First-principles data

formula, space group, functional, result
orthorhombic K2GeV3O10, Pna21, r2SCAN+U, volume of the conventional unit cell (Z = 4) 908.8 Å³
AlAs, P42/mnm, r2SCAN+rVV10, cell volume V 190.2 Å³; number of formula units Z 4
GdFe4Al8, I4/mmm, DFT (r2SCAN), volume of the unit cell (26 atoms) 381.9 Å³; volume per atom 14.69 Å³
hexagonal iron(II) telluride (FeTe), P63/mmc, DFT (r2SCAN), unit cell volume (Z = 2) 80.08 Å³
Co2NiIn2, R3m, PET-OMat-S (machine-learned potential), "cell volume (hexagonal axes, 15 atoms) 223.0 Å³; volume per atom 14.86 Å³"
AlGaS3, Cc, PET-OMat-S+D3(BJ) (machine-learned potential), cell volume 422.1 Å³; number of atoms in the cell 20
trigonal SrCd2As2, P-3m1, PBEsol+D3, unit cell volume (5 atoms) 121.2 Å³; volume per atom 24.25 Å³
cubic VRuSi, F-43m, DFT (PBEsol), unit cell volume (Z = 4) 181.2 Å³